Calculated properties

| Formula | Space group | Functional | E − E(C2/m order, 42% unlike pairs) [meV atom⁻¹] |
|---|---|---|---|
| lead tin sulfide (Pb3SnS4) | No. 15 | DFT-PBEsol | -0.034 |